First-principles data

Within r²SCAN+rVV10, monoclinic CmPS$_3$ in P2$_1$/c, monoclinic is found to have a largest atomic moment of 6.68 μB, a magnetisation of 0.00 T and a lead of parallel spins over the best other order of -2 meV per magnetic atom.

orthorhombic YZr$_2$Pb in Cmcm, orthorhombic was studied in DFT-r2SCAN, where its electrons outside the atoms per formula unit equals 0.05.

A substitutional Mg impurity at the Y site in monoclinic yttrium oxide (site 4i at 0.47 0 0.19) was studied in r²SCAN with HSE06 band edges, where its emission width at 300 K (electron capture at charge 0) equals 0.72 eV.

Within HSE06 with spin–orbit coupling, conduction electrons in tetragonal lithium hexafluorostannate in P4$_2$/mnm, tetragonal is found to have a Seebeck coefficient at 900 K (doping 1e+18 per cm³) of -604 μV/K, a Seebeck coefficient at 900 K (doping 1e+19 per cm³) of -407 μV/K, a Seebeck coefficient at 900 K (doping 1e+20 per cm³) of -216 μV/K and a Seebeck coefficient at 900 K (doping 1e+21 per cm³) of -66 μV/K.